Simulation summary

When InP₄N₆ (space group C2/m, No. 12) is calculated with r²SCAN, the total magnetic moment per atom is 0.00 μB per atom.

We ran r2SCAN+SOC on hole transport in CaMg₂Ga₂N₄ (space group Cm, No. 8) and found that its maximum power factor per unit relaxation time (PF/τ) at 300 K is 30 ×10¹⁰ W/(m K² s), its maximum power factor per unit relaxation time (PF/τ) at 600 K is 50 ×10¹⁰ W/(m K² s) and its maximum power factor per unit relaxation time (PF/τ) at 900 K is 64 ×10¹⁰ W/(m K² s).

When CaFe2O4-type BaGd₂O₄ is calculated with r²SCAN, the total magnetic moment per atom is 0.00 μB per atom.

We ran r2SCAN+rVV10 on EuMnBi₂ (space group I4/mmm, No. 139) and found that its total magnetic moment per atom is 0.00 μB per atom.

We ran r²SCAN on LaFe₂CAs (space group Cmcm, No. 63) and found that its G is 65 GPa and its E is 159 GPa.

When Ba₃SbBO₃ (space group P6₃/mmc, No. 194) is calculated with HSE06, the theoretical smallest direct gap is 2.43 eV.

When a-Co–Fe–Ta–Zr (44 at.% Co, 38 at.% Fe, 11 at.% Ta and 7 at.% Zr) is calculated with r²SCAN (remark: a learned potential made the glass; some cells are partly ordered), the volumetric mass density is 9.49 g cm⁻³.

We ran r²SCAN on Ca₅Ni₂As (space group I4/mcm, No. 140) and found that its interband part of Im ε(ω) at a photon energy of 3 eV is 9.8 and its interband part of Im ε(ω) at a photon energy of 5 eV is 3.8.